First-principles data

r²SCAN predicts that rhombohedral Sc2Ti12W4B4C17 (R-3m, rhombohedral) has a cell volume V (hexagonal axes, 117 atoms) of 1181 Å³.
r²SCAN gives cubic Ca2AuAs (calcium gold arsenide) (Fm-3m, cubic) a unit cell volume (16 atoms) of 376.8 Å³ and a volume per atom of 23.55 Å³.
PET-OMat-S (machine-learned potential) gives Y3Sc2InN6 (C2/m) a cell volume of 323.0 Å³ and a number of formula units Z of 2.
r²SCAN gives monoclinic Zr4PdPt3Ge4 (zirconium palladium platinum germanide) (Pm, monoclinic) a unit cell volume of 205.5 Å³ and a number of atoms in the cell of 12.
PET-OMAD-S (machine-learned potential) predicts that B2 TiRu (Pm-3m) has a unit cell volume of 28.21 Å³ and a number of atoms in the cell of 2.
r²SCAN predicts that monoclinic HfZr3V4C6N2 (Pm, monoclinic) has a unit cell volume (16 atoms) of 170.9 Å³.
PET-OMat-S (machine-learned potential) gives body-centered cubic Pb a unit cell volume (2 atoms) of 63.18 Å³.
GGA-PBE predicts that cubic Li3Bi has a cell volume of 302.8 Å³, a number of formula units Z of 4 and a volume per atom of 18.93 Å³.